First-principles data

MACE-MPA-0 (machine-learned potential) gives the (100) surface plane of NbNiSi (#129) (7.1 Å film) a surface energy of 2.5 J/m2.

DD-RSH-CAM predicts that the V_O defect in TiSn₇O₁₆ (#71) (site 8l at 0 0.19 0.12) (remark: further charges may be stable) has a transition level above valence band (+2/0) of 3.58 eV and a transition level below conduction band (+2/0) of 0.99 eV.